DFT results

C14H13NO6Zn (space group P-1, no. 2) by r2SCAN+rVV10 => electric field gradient Vzz at N -5.31 ×10²¹ V/m², quadrupole asymmetry parameter for nitrogen 0.11, N quadrupolar coupling constant CQ (absolute value) 2.63 MHz, frequency of the uppermost N NQR line 2.04 MHz, electric field gradient Vzz at Zn -3.26 ×10²¹ V/m², quadrupole asymmetry parameter for zinc 0.88
PdGeTe (space group Pca2_1, no. 29) by r²SCAN => electric field gradient Vzz at Pd 2.05 ×10²¹ V/m², quadrupole asymmetry parameter for palladium 0.43, Pd quadrupolar coupling constant CQ (absolute value) 32.7 MHz, frequency of the uppermost Pd NQR line 9.49 MHz, electric field gradient Vzz at Ge 8.80 ×10²¹ V/m², quadrupole asymmetry parameter for germanium 0.40
Y6CTe3Se2 (space group C2/m, no. 12) by r2SCAN+rVV10 => electric field gradient Vzz at C 0.14 ×10²¹ V/m², quadrupole asymmetry parameter for carbon 0.12, electric field gradient Vzz at Se -2.96 ×10²¹ V/m², quadrupole asymmetry parameter for selenium 0.08
Tb2O2S (space group P-3m1, no. 164) by r²SCAN => electric field gradient Vzz at O -1.54 ×10²¹ V/m², quadrupole asymmetry parameter for oxygen 0.00, O quadrupolar coupling constant CQ (absolute value) 0.956 MHz, frequency of the uppermost O NQR line 0.287 MHz, electric field gradient Vzz at S 1.54 ×10²¹ V/m², quadrupole asymmetry parameter for sulfur 0.00
cubic spinel Zn2GeO4 (space group Fd-3m, no. 227) by r²SCAN => electric field gradient Vzz at Zn 3.26 ×10²¹ V/m², quadrupole asymmetry parameter for zinc 0.00, Zn quadrupolar coupling constant CQ (absolute value) 9.60 MHz, frequency of the uppermost Zn NQR line 2.88 MHz, electric field gradient Vzz at Ge 0.00 ×10²¹ V/m², electric field gradient Vzz at O 11.0 ×10²¹ V/m²
ScPd6Sn2 (space group C2/m, no. 12) by r²SCAN => electric field gradient Vzz at Sc 1.86 ×10²¹ V/m², quadrupole asymmetry parameter for scandium 0.28, Sc quadrupolar coupling constant CQ (absolute value) 9.87 MHz, frequency of the uppermost Sc NQR line 2.10 MHz, electric field gradient Vzz at Sn -4.31 ×10²¹ V/m², quadrupole asymmetry parameter for tin 0.16
RhPt4In (space group C2/m, no. 12) by r²SCAN => electric field gradient Vzz at Rh -3.73 ×10²¹ V/m², quadrupole asymmetry parameter for rhodium 0.78, electric field gradient Vzz at In -0.82 ×10²¹ V/m², quadrupole asymmetry parameter for indium 0.40, In quadrupolar coupling constant CQ (absolute value) 15.3 MHz, frequency of the uppermost In NQR line 2.52 MHz
Sr2BeGe2O7 (space group P-421m) by r²SCAN => electric field gradient Vzz at Sr -5.87 ×10²¹ V/m², quadrupole asymmetry parameter for strontium 0.61, Sr quadrupolar coupling constant CQ (absolute value) 43.3 MHz, frequency of the uppermost Sr NQR line 6.99 MHz, electric field gradient Vzz at Be 0.153 ×10²¹ V/m², quadrupole asymmetry parameter for beryllium 0.00